First-principles data

- Cd2Si2As3P (C2): DFT (r2SCAN) centre of gravity of the occupied As 4p states with respect to the top of the valence band -2.71 eV, P 3p orbital occupancy per atom 4.1, centre of gravity of the occupied P 3p states with respect to the top of the valence band -3.09 eV
- BaNb2O4 (Pbcm): GW (G₀W₀@r2SCAN) calculated band gap Eg 1.38 eV
- tetragonal YAuOSe (#129): r2SCAN shifted to the HSE06 gap calculated energy difference ΔE (absorption onset minus band gap) 0.04 eV, photon energy hν at the 10 per micron onset of direct absorption 2.25 eV, direct absorption coefficient at 589 nm 6.1 per μm, ideal solar cell efficiency η (thickness L = 0.5 μm, direct absorption) 30.9 %
- Cs4BaSr3Bi4 (I-42m): hybrid DFT (HSE06) density 4.703 g/cc, mean nearest-neighbour (NN) spacing 3.578 Å, a 8.307 Å, length of lattice vector c 18.09 Å, mean bond length at the Sr site for 4-fold coordination 3.420 Å, mean bond length at the Ba site for 4-fold coordination 3.496 Å
- monoclinic Ag3CuF7 (#8): DFT (r2SCAN) 44 component of the elastic stiffness tensor in Voigt notation 15.3 GPa, 55 component of the elastic stiffness tensor in Voigt notation 22.3 GPa, 66 component of the elastic stiffness tensor in Voigt notation 14.4 GPa, 15 component of the elastic stiffness tensor in Voigt notation -1.6 GPa, 25 component of the elastic stiffness tensor in Voigt notation -16.2 GPa, 35 component of the elastic stiffness tensor in Voigt notation -16.4 GPa
- Co2P5O16 (P2/c): r2SCAN+U (remark: the magnetic order is undecided) site magnetic moment (max.) 0.22 Bohr magnetons, net magnetization 0.04 T, energetic preference for ferromagnetism over the lowest-lying alternative ordering 0.0 meV per magnetic atom
- rhombohedral Ga7P2As5 (#160): TASK calculated band gap Eg 1.86 eV
- hexagonal AgBiO2 (#194): DFT (r2SCAN) Pugh ratio (K/G) 5.36, P-wave velocity VP 3.95 km s⁻¹, shear wave velocity 1.53 km s⁻¹, average sound velocity 1.73 km s⁻¹, Debye temperature 196 K, amorphous limit of the lattice thermal conductivity 0.56 W m-1 K-1
- tetragonal MgCdBe2Te4 (#121): HSE06 with spin-orbit coupling where it matters, at 300 K valence-band DOS effective mass md* from HSE06 0.37 m₀
- Mg2Pd5Pt (Pbam): DFT (r2SCAN) CIELAB lightness L* 81, a* value -1, b* value 0.00, CIELAB chroma 1
- trigonal Ga4Al2PSb5 (#156), +2.25% strain along [1-100], no Poisson relaxation: vdW-DF2 total energy per atom referenced to zero strain 3.462 meV per atom, uniaxial stress σ (positive in tension) 1.602 GPa
- Ba2PaPuO6 (P21/c): r2SCAN+U maximum spin moment within an atomic sphere 4.38 Bohr magnetons, splitting between spin-up and spin-down bands averaged over the top 1 eV of filled states 0.003 eV, average spin splitting within 1 eV above the conduction band minimum 0.008 eV
- monoclinic AgAuZn4 (#12): DFT (r2SCAN) 11 component of the elastic stiffness tensor in Voigt notation 154 GPa, 12 component of the elastic stiffness tensor in Voigt notation 98.5 GPa, 13 component of the elastic stiffness tensor in Voigt notation 80.3 GPa, 22 component of the elastic stiffness tensor in Voigt notation 166 GPa, 23 component of the elastic stiffness tensor in Voigt notation 97.5 GPa, 33 component of the elastic stiffness tensor in Voigt notation 139 GPa
- amorphous Al–O (40 at.% Al and 60 at.% O), point defect Gd(Al), averaged over sites: hybrid DFT (HSE06) (remark: this method failed its lab check; a learned potential made the glass; the carrier often lies away from the defect; often metastable) acceptor level (0/-) above Ev 5.47 eV, acceptor level (0/-) below Ec -0.01 eV
- rhombohedral ordered PbS0.5Te0.5 (#166), R-3m atomic arrangement with 25% mixed pairs: DFT (r2SCAN) atomic volume 30.5 Å^3/atom
- hexagonal Ca2Rh3Ir (#194): DFT (r2SCAN) average partial charge on calcium by Bader partitioning 1.34 e, average partial charge on rhodium by Bader partitioning -0.62 e, average partial charge on iridium by Bader partitioning -0.81 e